(100)-oriented RbSm3F10 surface (Fm-3m, cubic), Sm-terminated, with half a layer of Rb and 4 F beneath, from the bulk band edges | HSE (remark: 4f levels left out) | conduction band minimum below the vacuum level -0.01 eV
(210)-oriented B3 magnesium sulfide surface, terminated by half a layer of Mg, with S beneath, from the bulk band edges | HSE | conduction band minimum below the vacuum level 2.58 eV